First-principles data

Li4FeW2SbO12 in P1
functional: r2SCAN+U
electrons per atom (filled shells, Sb 5p): 1.0
band centre from the valence band top (filled shells, Sb 5p): -5.53 eV
electrons per atom (filled shells, O 2p): 5.0
band centre from the valence band top (filled shells, O 2p): -2.65 eV